Simulation summary

r2SCAN predicts that the (100) surface of Co2NiAl5 (I4mm) (9.9 Å film) has a calculated Eg of 0.00 eV.
HSE06 gives the potassium gallium neptunium chloride K2GaNpCl6 (#146) a calculated Eg of 3.65 eV.